First-principles data

Within r2SCAN+rVV10, CsCu₂P (space group P4/nmm) is found to have a volume of 25 Å³ per atom.